Simulation summary

Crystal & Space group & Method & Result \\
\hline
CaRh2P2 & I4/mmm & GGA-PBEsol & unit cell volume (Z = 2) 152.8 Å³ \\
As$_{3}$Sc$_{3}$Sr & P4/mmm & r²SCAN & unit cell volume 1924 Å³; number of formula units Z 11 \\
CuGaSeTe & I2$_{1}$2$_{1}$2$_{1}$ & vdW-DF3-opt2 & unit cell volume (Z = 4) 395.5 Å³ \\
SnTi$_{3}$ & Pm-3m & PBEsol+SOC & unit cell volume 69.52 Å³; number of atoms in the cell 4 \\
InO & I4/mmm & PET-OMAD-S (machine-learned potential) & unit cell volume (8 atoms) 146.0 Å³ \\
NRuScTi$_{2}$ & I4/mcm & GGA-PBEsol & unit cell volume 278.3 Å³; number of formula units Z 4 \\
Ag$_{2}$Sn$_{2}$Sr & I4/mmm & r²SCAN & unit cell volume (Z = 2) 256.7 Å³; volume per atom 25.67 Å³ \\
CuPd$_{2}$Zr & Pmmn & r²SCAN & unit cell volume 124.3 Å³; number of formula units Z 2; volume per atom 15.54 Å³ \\
AuLa$_{2}$Mg$_{4}$Ni & Amm2 & MACE-MPA-0 (machine-learned potential) & unit cell volume 380.6 Å³; number of atoms in the cell 16; volume per atom 23.79 Å³ \\
CrO$_{5}$P & P4/n & SCAN & unit cell volume 157.4 Å³; number of formula units Z 2 \\
Ag & Im-3m & r²SCAN & unit cell volume 34.83 Å³; number of atoms in the cell 2 \\
CoTa$_{5}$ & P4/mmm & GGA-PBEsol & unit cell volume (Z = 1) 98.21 Å³ \\
Hf2CSe & R-3m & GGA-PBEsol & unit cell volume (hexagonal axes) 188.2 Å³; number of formula units Z 3 \\
Ba$_{2}$BiCu$_{2}$Sb & P-4m2 & optB86b-vdW & unit cell volume (Z = 2) 355.0 Å³ \\
KAg3HfSe4 & P-43m & r²SCAN & unit cell volume 272.2 Å³; number of formula units Z 1 \\
Al$_{4}$BaO$_{7}$ & Pnma & r²SCAN & unit cell volume (48 atoms) 648.0 Å³ \\